1. hcp Sc: GGA-PBE mean density of states in a window of roughly ±0.2 eV centred on E_F 2.009 states/eV per atom, average v_F 2.279 10⁵ m/s, orientationally averaged unscreened plasma frequency 3.771 eV, in-plane Drude plasma frequency 3.089 eV, bare c-axis plasma frequency ω_p,c 4.854 eV, ⟨ρλ⟩ (orientational average) 9.052 10⁻¹⁶ Ω m²
2. Mg2CrSeO8 (Amm2): GGA-PBE (remark: doubtful) harmonic mean of the directional hole effective masses 2.133 m₀